* NBrCl [P-1], (100) plane strained biaxially by +2.4%, remaining dimensions unchanged: HSE06+D3 frequency of the lowest Γ-point optical mode (negative values denote imaginary frequencies) -131.7 cm⁻¹